DFT results

Crystal & Symmetry & System & Method & Remark & Calculated band gap [eV] & experiment \\
\hline
monoclinic Rb2Ce2DyS6 & C2/m, no. 12 & - & HSE06 & 4f levels left out & 0.00 & - \\
orthorhombic NH4BePO4 & Pna21, no. 33 & - & HSE06 & - & 7.13 & - \\
YSiBO5 & P31 & - & HSE06 & - & 7.20 & - \\
monoclinic CsRb5Au2Br4 & C2/m, no. 12 & -1.5% equibiaxial strain in (001), other strain components zero & GW (G0W0@r²SCAN) & - & 5.48 & - \\
orthorhombic AgHg2BS4 & Pmn21, no. 31 & - & HSE06 & - & 1.66 & - \\
trigonal AlSeCl & P3m1, no. 156 & - & DD-RSH-CAM & - & 5.62 & - \\
monoclinic C10H8Br2Cl2CuN2 & P21/c, no. 14 & - & r²SCAN+rVV10 & - & 1.28 & - \\
rhombohedral MgBr2 & R-3m, no. 166 & at the lattice parameters of MgCl2 & rev-vdW-DF2 & - & 4.66 & unstrained MgBr2 (P-3m1): band gap = 8.2 eV \\
monoclinic Rb2LiVI6 & C2/m, no. 12 & - & HSE06 & - & 1.71 & - \\
CsO & Cmce & - & HSE06 & - & 3.28 & - \\
trigonal CsBiSnBr6 & P312, no. 149 & - & r²SCAN+rVV10 & - & 2.74 & - \\
monoclinic ZnSnO2 & C2/m, no. 12 & - & r2SCAN & - & 1.93 & - \\
monoclinic Ag4Ge2S4TeSe & Cm, no. 8 & - & r2SCAN & - & 0.79 & - \\
rhombohedral Mg2NiAg3 & R-3m, no. 166 & at the lattice parameters of Mg2NiCu3 & HSE06 & - & 0.00 & - \\
orthorhombic Ge2N2O & Cmc21, no. 36 & uniaxial strain ε = +0.75% along [100] & BLYP & - & 2.94 & - \\
orthorhombic Ba2TiTaO6 & Immm, no. 71 & - & HSE06 & - & 1.29 & - \\
tetragonal Pb2Zn2SeTe3 & P-4m2, no. 115 & - & HSE06 & - & 0.58 & - \\
monoclinic Mg2FeO3 & Cm, no. 8 & - & HSE06 & - & 3.38 & - \\
tetragonal GdSbSe & P4/nmm, no. 129 & - & r²SCAN+rVV10 & - & 0.00 & - \\
tetragonal ZrPd2P2 & I4/mmm, no. 139 & - & r2SCAN & - & 0.00 & - \\
TaC & Cmcm & - & LDA & - & 0.00 & - \\
orthorhombic Cs2CoO3 & Cmce, no. 64 & - & HSE06 & - & 3.04 & - \\
orthorhombic KAl2(PO4)2F·4H2O & Pba2, no. 32 & - & r²SCAN+rVV10 & - & 5.73 & - \\
orthorhombic K3LiSi4 & Pnma, no. 62 & - & HSE06 & - & 2.14 & - \\